Q: What does r2SCAN give for FeYC [P4_2/mmc]?
A: The energy above the convex hull is 29 meV atom⁻¹, the atomisation energy per atom is 5.75 eV atom⁻¹ and the calculated density is 5.43 g/cc.

Task: estimate the r2SCAN result for pyrochlore Pt2Eu2O7.
Answer: cell volume per atom 12 Å³/atom

Q: What does r²SCAN+rVV10 with HSE06 band edges give for cubic ZnS(110)/rhombohedral LaAlO3(10-14)?
A: The valence band offset ΔEv (positive if lower in LaAlO3) is 1.94 eV and the conduction band offset ΔEc (positive if lower in LaAlO3) is 0.103 eV.

Q: What does MACE-MPA-0+D3(BJ) (machine-learned potential) give for MnLa2CdO6 [R-3]?
A: The C44 is 16.90 GPa, the Poisson's ratio (Voigt–Reuss–Hill average) is 0.423, the polycrystalline P-wave velocity is 4.993 km/s, the transverse acoustic velocity vT in polycrystalline form is 1.824 km/s and the Debye temperature derived from elastic moduli is 261.8 K.

Task: estimate the r²SCAN shifted to the HSE06 gap result for RhTl2NaF6 [Fm-3m].
Answer: long-wavelength refractive index 1.77, ε_inf 3.14, refractive index at a wavelength of 589 nm 1.80, Abbe number (νd) 41, photon energy at which the direct absorption coefficient reaches 1 μm⁻¹ 4.13 eV and theoretical excess of the optical onset over the energy gap 0.14 eV

Q: What does r2SCAN give for SnGa2Au4 [R-3m]?
A: The electron occupation of the 5s subshell per tin atom is 1.6, the DOS-weighted average of E − EF over occupied Sn 5s states is -7.33 eV, the electron occupation of the 5p subshell per tin atom is 2.8 and the DOS-weighted average of E − EF over occupied Sn 5p states is -3.47 eV.

Q: What does r2SCAN give for RuCu5O4 [C2/m]?
A: The calculated density is 6.65 g/cc, the energy relative to competing phases is 91 meV atom⁻¹, the atomisation energy per atom is 4.29 eV atom⁻¹ and the DOS at the Fermi level is 0.10 per eV per atom.

Task: estimate the r²SCAN+D3(BJ) result for Al2GaZn2 [P-3m1].
Answer: mean density of states in a window of roughly ±0.2 eV centred on EF 0.354 states/eV per atom

Task: estimate the r²SCAN with HSE06 band edges result for a Sn atom occupying a Bi lattice site in ScBi3O6 [R-3] (at the defect's most favorable μ limit).
Answer: E_f(q = 0, EF = E_VBM) 1.91 eV and E_f(q = -1, EF = E_VBM) 3.68 eV

Task: estimate the r2SCAN result for AlGaRh4Sc2 [P4/mmm].
Answer: nearest-neighbour bond length d(Rh–Al) 2.67 Å, nearest-neighbour bond length d(Sc–Rh) 2.67 Å and nearest-neighbour bond length d(Rh–Ga) 2.68 Å

Task: estimate the PBEsol result for a neutral Hf vacancy (15-fold site) in Hf3InN [Cmcm] (30-atom cell, from the pure elements).
Answer: defect formation energy 3.1 eV

Task: estimate the r2SCAN result for Zn4Hf3Mg [Pmmm].
Answer: incompressibility 107 GPa

Task: estimate the r2SCAN result for SnGaPdCa [R3m].
Answer: DOS(EF) (with SOC) 0.36 per eV per atom

Q: What does PET-OMat-S (machine-learned potential) give for Ni8Co2Rh [C2/m] (-2.4% biaxial strain parallel to (010))?
A: The E_strain is 10.61 meV atom⁻¹ and the mean in-plane stress σ∥ (positive = tensile) is -6.732 GPa.

Task: estimate the HSE06 + SOC result for the GaAs0.8125Sb0.1875–Al0.125Ga0.875As heterointerface, (110) orientation, at the in-plane lattice constant of Al0.125Ga0.875As.
Answer: conduction band offset ΔEc (positive if lower in GaAs0.8125Sb0.1875) 0.011 eV, valence band offset ΔEv (positive if lower in Al0.125Ga0.875As) 0.385 eV, theoretical Eg(GaAs0.8125Sb0.1875) 1.040 eV and theoretical Eg(Al0.125Ga0.875As) 1.436 eV

Task: estimate the r2SCAN result for Zr2Pd3Pt4 [C2/m].
Answer: mean Zr Bader volume 11.9 Å^3, mean Pd Bader volume 15.9 Å^3 and mean Pt Bader volume 18.5 Å^3

Task: estimate the r2SCAN result for SnAu2Sb [P-6m2].
Answer: incompressibility 89 GPa

Task: estimate the HSE06 result for Ti3Lu4O12 [P-1].
Answer: theoretical Eg 4.4 eV

Task: estimate the r2SCAN result for AuZr4GeC2 [P-6m2].
Answer: incompressibility 153 GPa

Q: What does r²SCAN+D3(BJ) give for an isolated sheet of Pt2Sn3S10 [C2/m] (1 layer thick)?
A: The energy of cleavage is 0.3 J/m².

Q: What does r2SCAN give for Co8TiSc3 [R3m]?
A: The electric field gradient (EFG) Vzz at titanium nuclei is -0.14 ×10²¹ V/m², the asymmetry parameter of the electric field gradient at Ti is 0.00, the magnitude of the Ti quadrupole coupling constant is 0.821 MHz and the highest-frequency Ti NQR line is 0.176 MHz.

Q: What does r²SCAN+rVV10 give for strontium trisulfide [Aea2]?
A: The electron occupation of the 3p subshell per sulfur atom is 4.6 and the sulfur 3p band centre (filled states only, valence band top at zero) is -3.82 eV.

Task: estimate the r2SCAN result for Ba2Mg3Ga2 [C2/m].
Answer: 400–700 nm absorption cross section per volume of a sphere in water in the small-particle limit 17 μm²/μm³ and 700–1350 nm absorption cross section per volume of a sphere in water in the small-particle limit 6.6 μm²/μm³

Task: estimate the SCAN+rVV10 result for CuIn4AlTe8 [P-42m] (remark: doubtful: it includes the strain energy of another functional's geometry).
Answer: formation enthalpy -0.3 eV atom⁻¹